Computed values

Within r2SCAN+rVV10, CsCrSnSe4 (cesium chromium tin selenide) [No. 6] is found to have an electrons per atom (filled shells, Cs 5p) of 6.0, a band centre from the valence band top (filled shells, Cs 5p) of -8.56 eV, an electrons per atom (filled shells, Cr 3d) of 4.7, a band centre from the valence band top (filled shells, Cr 3d) of -1.77 eV, an electrons per atom (filled shells, Sn 5s) of 1.3 and a band centre from the valence band top (filled shells, Sn 5s) of -7.47 eV.
Ti5VSb2 (titanium vanadium antimonide) [No. 115] was studied in r²SCAN, where its nearest neighbours (Ti–Ti) equals 2.55 Å, its nearest neighbours (Ti–V) equals 2.61 Å and its nearest neighbours (Ti–Sb) equals 2.88 Å.
Within r2SCAN + SOC, hole-type charge carriers in BiInTe3 (bismuth indium telluride) [No. 11] (remark: The undoped crystal's own electrons and holes change the coefficient by 10 μV/K or more up to 10¹⁹ per cm³ at 300 K, up to 10²⁰ at 600 K and up to 10²⁰ at 900 K, and the second set's often at heavier doping and lower temperature too. Those values, of which some even have their sign reversed, hang on the gap, and on giving electrons and holes the same relaxation time. r2SCAN usually makes a gap too narrow. HSE06 gives these bands a gap of 0.24 eV) is found to have a Seebeck coefficient at 900 K (doping 1e+18 per cm³) of -51 μV/K, a Seebeck coefficient at 900 K (doping 1e+19 per cm³) of -38 μV/K, a Seebeck coefficient at 900 K (doping 1e+20 per cm³) of 96 μV/K and a Seebeck coefficient at 900 K (doping 1e+21 per cm³) of 117 μV/K.
K2CoSi3O8 [P1] was studied in r2SCAN+U, where its effective density of valence states at 300 K equals 1.3e+21 per cm³, its distance to the next valence band of its spin equals 0.18 eV and its distance to the valence top of the other spin equals 0.61 eV.
chalcopyrite LiInS2 was studied in HSE06, where its calculated band gap equals 3.3 eV. In the lab, LiInS2 (Pna21) shows a band gap of 3.6 eV.
the Hf-Zr-Ga compound HfZr2Ga [No. 123] was studied in r²SCAN, where its permittivity at 633 nm (ε1) equals -3.3 and its permittivity at 633 nm (ε2) equals 22.
Within r²SCAN, ordered FeRh2Ga0.5Al0.5 [No. 123] is found to have a states at the Fermi level per eV per atom of its element (Fe 3d) of 1.43, a states at the Fermi level per eV per atom of its element (Rh 4d) of 0.94, a states at the Fermi level per eV per atom of its element (Ga 4s) of 0.015, a states at the Fermi level per eV per atom of its element (Ga 4p) of 0.21 and a states at the Fermi level per eV per atom of its element (Al 3p) of 0.18.
Sr5Si3H [No. 140] was studied in r²SCAN, where its states at the Fermi level per eV per atom of its element (Sr 4d) equals 0.32, its states at the Fermi level per eV per atom of its element (Si 3p) equals 0.77 and its states at the Fermi level per eV per atom of its element (H 1s) equals 0.004.
Within r²SCAN, the Mg-Ta-Pd compound Mg4TaPd15 [No. 123] is found to have a mean Bader charge (Mg) of 1.62 e, a mean Bader charge (Ta) of 1.65 e and a mean Bader charge (Pd) of -0.54 e.
La3Pt7Au2 [R-3m] was studied in r²SCAN, where its volume equals 20 Å³ per atom.
Pb7ZnZr8O24 (lead zinc zirconium oxide) [No. 1] was studied in PBEsol, where its volume equals 14 Å³ per atom.
Within r²SCAN, Cu11Se6 (copper selenide) [No. 2] is found to have a volume of 18 Å³ per atom.